{"compound": "GeS3", "space_group": "C2, no. 5", "method": "r2SCAN+rVV10", "conventional cell volume (80 atoms) [Å³]": 1942, "volume per atom [Å³]": 24.27}
{"compound": "D022 VNi3", "space_group": "I4/mmm", "method": "CHGNet 0.3.0 (machine-learned potential)", "volume of the conventional unit cell [Å³]": 89.18, "number of atoms in the cell": 8, "volume per atom [Å³]": 11.15}
{"compound": "Ta2HfMoP4 (tantalum hafnium molybdenum phosphide)", "space_group": "P3m1, no. 156", "method": "r2SCAN+SOC", "conventional cell volume (8 atoms) [Å³]": 127.4}
{"compound": "MgNb2Si2 (magnesium niobium silicide)", "space_group": "P4/mbm, no. 127", "method": "BLYP", "volume of the unit cell (10 atoms) [Å³]": 168.1}
{"compound": "Hf4Si3GeS4", "space_group": "I-42m, no. 121", "method": "GGA-PBEsol", "volume of the conventional unit cell (24 atoms) [Å³]": 391.7}
{"compound": "Pr3Th4N7", "space_group": "R3", "method": "r2SCAN meta-GGA", "conventional cell volume (hexagonal axes, Z = 3) [Å³]": 732.5}
{"compound": "intermetallic Ta2NiAl", "space_group": "P4mm, no. 99", "method": "r2SCAN meta-GGA", "cell volume (4 atoms) [Å³]": 60.36, "volume per atom [Å³]": 15.09}
{"compound": "BF3", "space_group": "P212121", "method": "r2SCAN+D4", "cell volume V (16 atoms) [Å³]": 200.8, "volume per atom [Å³]": 12.55}
{"compound": "SnPb3SSe2Te", "space_group": "Pmm2, no. 25", "method": "r2SCAN meta-GGA", "unit-cell volume [Å³]": 239.2, "number of formula units Z": 1, "volume per atom [Å³]": 29.90}
{"compound": "ScGaAlInN4", "space_group": "Pm, no. 6", "method": "PET-OMat-S+D3(BJ) (machine-learned potential)", "conventional cell volume (8 atoms) [Å³]": 103.5}
{"compound": "Zr2Ge (zirconium germanide)", "space_group": "I4/mcm, no. 140", "method": "optB86b-vdW", "unit cell volume (12 atoms) [Å³]": 237.1}
{"compound": "Ga3Al3As5Sb", "space_group": "P3m1, no. 156", "method": "r2SCAN meta-GGA", "cell volume V [Å³]": 285.4, "number of atoms in the cell": 12}